{"formula": "Al2BiAs", "sg": "I-42d", "xc": "Meep, on r²SCAN+rVV10 with the gap of HSE06", "wire-grid PER at 193 nm [dB]": 15.8, "WGP transmission T (λ = 193 nm) [%]": 33}
{"formula": "SrCuTe0.233S0.767F", "sg": "P4/nmm", "case": "randomly mixed alloy", "xc": "HSE06", "bandgap calculated with spin–orbit coupling (SOC) [eV]": 2.70, "calculated band-gap bowing [eV]": 0.32}
{"formula": "tetragonal double perovskite Cs2AgAuCl6", "case": "300 K", "xc": "r²SCAN+rVV10", "frequency at which the normalised accumulated lattice thermal conductivity for 100 nm crystallites reaches 50% [1/cm]": 31, "frequency at which the normalised accumulated lattice thermal conductivity for 100 nm crystallites reaches 90% [1/cm]": 80}
{"formula": "K3PaF8", "sg": "I4/mmm", "xc": "r2SCAN", "mean atomic volume [Å^3/atom]": 17.2}
{"formula": "HfAgAu", "sg": "I4mm", "xc": "r2SCAN", "plasma frequency [eV]": 3.31, "root mean square (RMS) electron velocity on the Fermi surface [×10⁵ m/s]": 5.17, "interconnect figure of merit ρλ [×10⁻¹⁶ Ω m²]": 24.4, "minimum plasma energy ħω_p [eV]": 2.83, "largest principal value of ωp [eV]": 3.53, "ρλ product along the best axis [×10⁻¹⁶ Ω m²]": 21.9}
{"formula": "S4N2", "sg": "P42nm", "xc": "r²SCAN+rVV10", "mean atomic volume [Å^3/atom]": 19.4}
{"formula": "Ni2PdPt3", "sg": "P4/mmm", "xc": "r2SCAN", "Re(ε) at 633 nm": -17, "dielectric loss factor ε″ at 633 nm wavelength": 21}
{"formula": "NaTcCl5", "sg": "C2/c", "xc": "r²SCAN+rVV10", "electron effective mass [m0]": 1.80}
{"formula": "Rh3Ni", "sg": "Pm-3m", "xc": "PET-OMat-S (machine-learned potential)", "remark": "without LO-TO splitting", "highest optical phonon frequency at Γ [1/cm]": 219}
{"formula": "A15-type V3Ge(1 0 0) surface", "case": "terminated by a half layer of V, with V2Ge beneath", "xc": "r2SCAN", "change in distance of the outermost V atoms from the slab midplane on relaxation [angstrom]": -0.03}
{"formula": "Cu8TeS5", "sg": "F-43m", "xc": "r2SCAN", "Re(ε) at 633 nm": 1.8, "dielectric loss factor ε″ at 633 nm wavelength": 1.4}
{"formula": "Mo5Ag(1 0 0) surface", "sg": "P2/m", "case": "10.7 Å thick", "xc": "HISS", "work function φ [eV]": 3.81}
{"formula": "stannite Cu2ZnGeS4", "sg": "I-42m", "xc": "LDA", "calculated band gap [eV]": 0.53, "experiment": "band gap 2.25 eV (stannite, 300 K, direct)"}
{"formula": "ullmannite-type IrSbSe", "sg": "P213", "xc": "HSE06 with spin-orbit coupling where it matters, over all directions", "electron effective mass [m0]": 1.57}
{"formula": "EuAg2", "sg": "Imma", "xc": "r2SCAN", "average Bader volume of Eu [Å^3]": 21.7, "average Bader volume of Ag [Å^3]": 25.5}
{"formula": "SrLaGaO4", "sg": "I4mm", "case": "V_Sr", "xc": "HSE06", "remark": "further charges may be stable", "trap level Et − Ev (+/0) [eV]": 1.13, "trap depth Ec − Et (+/0) [eV]": 3.65, "trap level Et − Ev (0/2-) [eV]": 1.34, "trap depth Ec − Et (0/2-) [eV]": 3.44}